First-principles data

Pt5NiPd4 in P4/mmm was studied in PBEsol+DMFT, where its Sommerfeld coefficient equals 39.73 mJ/(mol K²).
Co1 Ir1 Mg1 Zr1 in F-43m was studied in PBEsol+DMFT, where its Sommerfeld coefficient equals 2.800 mJ/(mol K²).
Au1 Pd1 Sc2 in Fm-3m was studied in PBEsol+DMFT, where its Sommerfeld coefficient equals 7.220 mJ/(mol K²).
Within PBEsol+DMFT, Hf1 Sb1 V1 in I4/mmm is found to have a Sommerfeld coefficient of 4.179 mJ/(mol K²).
Within PBEsol+DMFT, Nb1 Rh1(101) surface in P4/mmm (t_film = 9.1 Å) is found to have a Sommerfeld coefficient of 5.188 mJ/(mol K²).
As1 Cs1 Ni1 in P-1 was studied in PBEsol+DMFT, where its Sommerfeld coefficient equals 7.173 mJ/(mol K²).
Within PBEsol+DMFT, Fe2 Ge4 La3 in C2/m (sheared by +2.4% between the [100] and [010] axes) is found to have a Sommerfeld coefficient of 25.524 mJ/(mol K²).
Within PBEsol+DMFT, Co4 Ni1 in Immm ((100) plane strained biaxially by +1.6%, remaining dimensions unchanged) is found to have a Sommerfeld coefficient of 92.00 mJ/(mol K²).
Within PBEsol+DMFT, Al3 Co4 Si4 in I-43m is found to have a Sommerfeld coefficient of 12.20 mJ/(mol K²).
Within PBEsol+DMFT, Ca2 Fe2 Ge2 N1 in C2/m is found to have a Sommerfeld coefficient of 10.255 mJ/(mol K²).
Within PBEsol+DMFT, Ge2 Ni2 S1 Te3 in R3m (with the lattice vectors of Pb2Ge2STe3) is found to have a Sommerfeld coefficient of 12.984 mJ/(mol K²).
Within PBEsol+DMFT, Co1 Ir1 V1 in P63/mmc ((0001) biaxial strain, ε = +1.5%) is found to have a Sommerfeld coefficient of 6.159 mJ/(mol K²).
TaCo3 in P63/mmc was studied in PBEsol+DMFT, where its Sommerfeld coefficient equals 10.312 mJ/(mol K²).
Cu6 Lu1 N8 in Fm-3m (with the lattice vectors of LuCu6O8) was studied in PBEsol+DMFT, where its Sommerfeld coefficient equals 37.23 mJ/(mol K²).
N1 Ti1 V1 in P4/mmm (with the lattice vectors of TiTaN) was studied in PBEsol+DMFT, where its Sommerfeld coefficient equals 6.063 mJ/(mol K²).
Mg4Rh3Ni in R-3m was studied in PBEsol+DMFT, where its Sommerfeld coefficient equals 10.664 mJ/(mol K²).